Computed values

Compound  Space group  Functional  Result
In3 La4 Sn1  I4/mmm, tetragonal  r²SCAN  states at the Fermi level per eV per atom of its element (La 5d) 0.38; states at the Fermi level per eV per atom of its element (La 4f) 0.097; states at the Fermi level per eV per atom of its element (In 5s) 0.067; states at the Fermi level per eV per atom of its element (In 5p) 0.28; states at the Fermi level per eV per atom of its element (Sn 5s) 0.060; states at the Fermi level per eV per atom of its element (Sn 5p) 0.32
Ga2 La1 Ru2  I4/mmm, tetragonal  r²SCAN  states at the Fermi level per eV per atom of its element (La 5d) 0.61; states at the Fermi level per eV per atom of its element (La 4f) 0.077; states at the Fermi level per eV per atom of its element (Ru 4d) 1.29; states at the Fermi level per eV per atom of its element (Ga 4s) 0.042; states at the Fermi level per eV per atom of its element (Ga 4p) 0.58
Co2 La3 Sn4  C2/m, monoclinic  r²SCAN  states at the Fermi level per eV per atom of its element (La 5d) 0.64; states at the Fermi level per eV per atom of its element (La 4f) 0.069; states at the Fermi level per eV per atom of its element (Co 3d) 0.62; states at the Fermi level per eV per atom of its element (Sn 5s) 0.016; states at the Fermi level per eV per atom of its element (Sn 5p) 0.23
HfTi2Pd4As4  Pm  r²SCAN  states at the Fermi level per eV per atom of its element (Hf 5d) 0.14; states at the Fermi level per eV per atom of its element (Ti 3d) 0.39; states at the Fermi level per eV per atom of its element (Pd 4d) 0.072; states at the Fermi level per eV per atom of its element (As 4s) 0.004; states at the Fermi level per eV per atom of its element (As 4p) 0.072
MnRu2  Cmcm  r²SCAN  states at the Fermi level per eV per atom of its element (Mn 3d) 0.59; states at the Fermi level per eV per atom of its element (Ru 4d) 0.78
Mn2 O9 Sc1 Sr3  P3̄m1, trigonal  r2SCAN+U  states at the Fermi level per eV per atom of its element (Sr 4d) 0.027; states at the Fermi level per eV per atom of its element (Mn 3d) 0.004; states at the Fermi level per eV per atom of its element (Sc 3d) 0.004; states at the Fermi level per eV per atom of its element (O 2p) 0.38
Rh12GaB6  Im-3  r²SCAN  states at the Fermi level per eV per atom of its element (Rh 4d) 0.94; states at the Fermi level per eV per atom of its element (Ga 4s) 0.086; states at the Fermi level per eV per atom of its element (Ga 4p) 0.089; states at the Fermi level per eV per atom of its element (B 2p) 0.080
Ca2Pd6B  P4/mmm  r²SCAN  states at the Fermi level per eV per atom of its element (Ca 3d) 0.15; states at the Fermi level per eV per atom of its element (Pd 4d) 0.088; states at the Fermi level per eV per atom of its element (B 2p) 0.28
Ca1 Ga2 Pd4 Y2  C2/m, monoclinic  r²SCAN  states at the Fermi level per eV per atom of its element (Ca 3d) 0.24; states at the Fermi level per eV per atom of its element (Y 4d) 0.73; states at the Fermi level per eV per atom of its element (Pd 4d) 0.20; states at the Fermi level per eV per atom of its element (Ga 4s) 0.047; states at the Fermi level per eV per atom of its element (Ga 4p) 0.64
Cu3 Rh1 Sr4  Pmm2, orthorhombic  r²SCAN  states at the Fermi level per eV per atom of its element (Sr 4d) 0.50; states at the Fermi level per eV per atom of its element (Rh 4d) 0.58; states at the Fermi level per eV per atom of its element (Cu 3d) 0.083
Ge4 Pd1 Rh3 Y2  P4̄m2, tetragonal  r²SCAN  states at the Fermi level per eV per atom of its element (Y 4d) 0.63; states at the Fermi level per eV per atom of its element (Rh 4d) 0.47; states at the Fermi level per eV per atom of its element (Pd 4d) 0.33; states at the Fermi level per eV per atom of its element (Ge 4s) 0.023; states at the Fermi level per eV per atom of its element (Ge 4p) 0.34
Ga1 Y2 Zn3  Pmm2, orthorhombic  r²SCAN  states at the Fermi level per eV per atom of its element (Y 4d) 1.15; states at the Fermi level per eV per atom of its element (Zn 3d) 0.016; states at the Fermi level per eV per atom of its element (Ga 4s) 0.013; states at the Fermi level per eV per atom of its element (Ga 4p) 0.33
La1 Mg6 Si2  P4/mmm, tetragonal  r²SCAN  states at the Fermi level per eV per atom of its element (La 5d) 0.39; states at the Fermi level per eV per atom of its element (La 4f) 0.084; states at the Fermi level per eV per atom of its element (Si 3p) 0.20
TiMo  Cmmm  r²SCAN  states at the Fermi level per eV per atom of its element (Ti 3d) 1.22; states at the Fermi level per eV per atom of its element (Mo 4d) 0.64
SrPd2Sb  Pna21  r²SCAN  states at the Fermi level per eV per atom of its element (Sr 4d) 0.16; states at the Fermi level per eV per atom of its element (Pd 4d) 0.17; states at the Fermi level per eV per atom of its element (Sb 5s) 0.017; states at the Fermi level per eV per atom of its element (Sb 5p) 0.35
Ba2 Mg12 Zn7  P6̄, hexagonal  r²SCAN  states at the Fermi level per eV per atom of its element (Ba 5d) 0.95; states at the Fermi level per eV per atom of its element (Zn 3d) 0.004